[r²SCAN+rVV10 with HSE06 band edges] Fm-3m Ca(110) on I-42d AgGaTe2(101) (remark: this method failed a lab check: a barrier's change between two metals on one substrate): φBn = 0.11 eV, φBp = 0.95 eV